Calculated properties

## ZrGeSi$_2$O$_8$ (P3m1)
PBEsol results
unit cell volume (Z = 1): 248.4 Å³

## Y$_5$NiTe$_4$ (I4/m)
PBEsol results
unit cell volume: 539.2 Å³
number of atoms in the cell: 20

## SrAgTeF (P4/nmm)
HSE06 results
unit cell volume (Z = 2): 183.3 Å³

## CoTiVO$_4$ (Cm)
r²SCAN results
unit cell volume (Z = 2): 144.7 Å³

## La2YPt3Ge4 (P-4m2)
r²SCAN results
unit cell volume: 211.6 Å³
number of atoms in the cell: 10

## Co$_2$RhS$_4$ (Imma)
r²SCAN results
unit cell volume (28 atoms): 448.8 Å³

## Ba2YCu3O8 (P4/mmm)
r²SCAN results
unit cell volume (Z = 1): 172.2 Å³

## NaAlSiO$_4$ (P1)
r²SCAN+rVV10 results
unit cell volume: 750.4 Å³
number of formula units Z: 8

## C15b MgSnCu$_4$
LDA results
unit cell volume: 326.0 Å³
number of atoms in the cell: 24

## BaPb$_2$P$_2$O$_8$ (R3m)
r²SCAN results
unit cell volume (hexagonal axes): 550.7 Å³
number of atoms in the cell: 39
volume per atom: 14.12 Å³

## Sb$_4$As$_2$Te$_3$Se (Cm)
rev-vdW-DF2 results
unit cell volume: 580.0 Å³
number of formula units Z: 2

## Sr$_4$CaZn (P4/mmm)
r²SCAN+D3(BJ) results
unit cell volume (Z = 1): 260.7 Å³

## MnTa$_2$O$_6$ (manganese tantalate) (P$\bar{3}$1m)
r²SCAN+U results
unit cell volume (9 atoms): 108.8 Å³

## Hf3ZrN4 (Imm2)
PBE results
unit cell volume: 188.7 Å³
number of atoms in the cell: 16
volume per atom: 11.79 Å³

## C3Te2 (Cmce)
optPBE-vdW results
unit cell volume (Z = 4): 554.7 Å³

## NaIrTe$_2$ (P$\bar{3}$m1)
PET-OMAD-S (machine-learned potential) results
unit cell volume: 99.52 Å³
number of formula units Z: 1
volume per atom: 24.88 Å³